Calculated properties

monoclinic F₁₃Hf₂Na₅ (C2/m, monoclinic), praseodymium substituting for sodium, site 2a at 0 0 0, in the growth that favours it most by r2SCAN with HSE06 band edges → defect formation energy with EF halfway between the VBM and CBM -2.65 eV
monoclinic zirconia, boron substituting for zirconium, in the growth that favours it most by r2SCAN with HSE06 band edges → defect formation energy with EF halfway between the VBM and CBM 1.48 eV